Computed values

amorphous Ta$_{2}$O$_{5}$, Ge substitutional on Ta / HSE06 (remark: this method failed its lab check; a learned potential made the glass) / standard deviation of the (0/-1) charge transition level above the VBM across sites 0.37 eV / standard deviation of the (-1/-2) charge transition level above the VBM across sites 0.42 eV / standard deviation of the (-2/-3) charge transition level above the VBM across sites 0.80 eV / standard deviation of the (-1/-3) charge transition level above the VBM across sites 0.45 eV
amorphous Al$_{2}$MgO$_{4}$, interstitial Cl atom / HSE06 (remark: this method failed its lab check; a learned potential made the glass) / standard deviation of the (+1/0) charge transition level above the VBM across sites 0.45 eV / standard deviation of the (0/-1) charge transition level above the VBM across sites 0.42 eV / standard deviation of the (+1/-1) charge transition level above the VBM across sites 0.37 eV
amorphous SrTiO$_{3}$, interstitial Ag atom / HSE06 (remark: this method failed its lab check; a learned potential made the glass) / standard deviation of the (+2/+1) charge transition level above the VBM across sites 0.27 eV / standard deviation of the (+1/0) charge transition level above the VBM across sites 0.24 eV / standard deviation of the (0/-1) charge transition level above the VBM across sites 0.33 eV / standard deviation of the (+1/-1) charge transition level above the VBM across sites 0.22 eV
amorphous TiO$_{2}$, interstitial Br atom / HSE06 (remark: this method failed its lab check; a learned potential made the glass) / standard deviation of the (+1/0) charge transition level above the VBM across sites 0.32 eV / standard deviation of the (0/-1) charge transition level above the VBM across sites 0.31 eV / standard deviation of the (+1/-1) charge transition level above the VBM across sites 0.20 eV